First-principles data

compound  space group  system  functional  remark  hole effective mass (harmonic mean over directions) [mₑ]
C6H4BrNO  No. 4  -  r2SCAN+D3(BJ)  doubtful  3.588
C11H13ClN2O  No. 2  under uniaxial strain of +0.5% in the [100] direction  r2SCAN+D3(BJ)  doubtful  5.400